{"compound": "monolayer WS2 on Sn(100)", "method": "r2SCAN+rVV10 with HSE06 band edges", "remark": "this method failed a lab check: a barrier's change between two contacts, against spectra", "electron barrier height [eV]": 0.624, "hole barrier height [eV]": 1.443}
{"compound": "CuNdSb2", "space_group": "P4/nmm, #129", "method": "r²SCAN", "ρ(300 K) [micro-ohm cm]": 23.0}
{"compound": "Cu3Se2Tl", "space_group": "C2/m, #12", "method": "HSE06 + spin-orbit coupling", "ratio of electrical conductivity to relaxation time at 300 K without doping [×10¹⁸ per Ω m s]": 1.6e-05, "ratio of electrical conductivity to relaxation time at 600 K without doping [×10¹⁸ per Ω m s]": 0.020, "ratio of electrical conductivity to relaxation time at 900 K without doping [×10¹⁸ per Ω m s]": 0.28}
{"compound": "O6Sr3V2", "space_group": "P-1, #2", "method": "r2SCAN+U", "C44 [GPa]": 80.3, "C55 [GPa]": 75.5, "C66 [GPa]": 73.9, "C14 [GPa]": 18.0, "C15 [GPa]": -3.4, "C16 [GPa]": -6.2}
{"compound": "α-lithium nitridoborate", "system": "external pressure of 15 GPa", "method": "HSE06", "lowest Γ-point phonon frequency excluding acoustic modes (imaginary reported as negative) [1/cm]": 119.8}
{"compound": "CdMg2O4Zn", "space_group": "I-42m, #121", "system": "terbium incorporated on the cadmium sublattice (Tb_Cd)", "method": "HSE06", "remark": "further charges may be stable; 4f levels left out", "transition level ε(+/0) measured from the VBM [eV]": 2.92, "transition level ε(+/0) measured down from the CBM [eV]": 0.07}
{"compound": "InPt2Sc", "space_group": "I-4m2, #119", "method": "HISS", "calculated band gap [eV]": 0.00}
{"compound": "Cc Cu2SnS3(010) with a Pm-3m K3AuO(110) overlayer", "method": "r2SCAN+rVV10", "work of separation W_sep [J/m²]": 1.09, "smallest cross-interface atomic separation [Å]": 1.95, "interface dipole Δ [eV]": -3.15}
{"compound": "NaMnBi", "space_group": "P4/nmm", "method": "r2SCAN+rVV10", "Mn 3d electron count per atom (filled states)": 5.5, "occupied Mn 3d band centre relative to the VBM [eV]": -3.34, "Bi 6s electron count per atom (filled states)": 1.8, "occupied Bi 6s band centre relative to the VBM [eV]": -10.75, "Bi 6p electron count per atom (filled states)": 4.4, "occupied Bi 6p band centre relative to the VBM [eV]": -2.16}
{"compound": "TlSmSe2", "space_group": "R-3m", "system": "holes", "method": "HSE06", "maximum S²σ/τ at 300 K [×10¹⁰ W/(m K² s)]": 2.2, "maximum S²σ/τ at 600 K [×10¹⁰ W/(m K² s)]": 6.2, "maximum S²σ/τ at 900 K [×10¹⁰ W/(m K² s)]": 11}
{"compound": "K3NdS6Tb2", "space_group": "C2/m, #12", "method": "r2SCAN+rVV10", "hole effective mass along the a axis [m₀]": 0.67, "mh* along b [m₀]": 0.67, "effective hole mass along the ab-plane normal [m₀]": 3.5}
{"compound": "GeMnTm (11-20)", "space_group": "P-62m, #189", "system": "Mn termination above 2 Tm", "method": "r²SCAN", "electron work function [eV]": 3.24}